DFT results

Within r²SCAN, AlSiP (R3m) is found to have a ΔE_hull of 61 meV/atom, an E_coh per atom of 4.32 eV atom⁻¹ and a density of 2.32 g/cm³.